Computed values

Crystal, Method, Formation enthalpy from the binaries [meV/atom]
In4AsP3 structure under an imposed strain of +1.75%, DFT-PBEsol, 4.5
"10 µm of 2H-AlGa3N4, doped to 6e16 cm⁻³", DFT-PBEsol, 4.1
3-µm-thick Al3InP4 layer doped at 1 × 10¹⁵ cm⁻³, DFT-PBEsol, 8.6